Simulation summary

VBa3O6 [Cmc21]; r²SCAN+U (remark: not an altermagnet); transport spin polarization for the optimal current direction: 0.00 %; maximum altermagnetic spin splitting: 0.00 eV; average altermagnetic (AM) splitting of opposite-spin bands: 0.000 eV